Computed values

ZnIBr in Ima2 by HSE → theoretical band gap 4.5 eV
Cl2 F2 V1 in P2/c, P = 3 GPa by HSE06+D3(BJ) → theoretical band gap 1.9 eV
Br5 Cs6 Hg1 in C2/m by r2SCAN+rVV10 → theoretical band gap 0.3 eV
Ba2 Cd1 Zn7 in P-4m2 by GGA-PBEsol → theoretical band gap 0.0 eV
Ge1 Mn1 Zn1 in I4/mmm by r²SCAN → theoretical band gap 0.0 eV
Au2 Ba1 Ca3 in C2/m by r²SCAN → theoretical band gap 0.0 eV
Ba1 Cu1 Ge2 in R-3m by HSE → theoretical band gap 0.0 eV
In1 Nb2 Ti3 in P4/mmm by r²SCAN → theoretical band gap 0.0 eV
Cs2 F6 Mn1 Rb1 in I4/m by HSE → theoretical band gap 3.5 eV
C15H12N2OS in P-1 by HSE → theoretical band gap 2.4 eV
H2 I2 Pa1 in R-3m by HSE → theoretical band gap 1.3 eV
Bi4 Cu3 La3 in I-43d by HSE → theoretical band gap 0.5 eV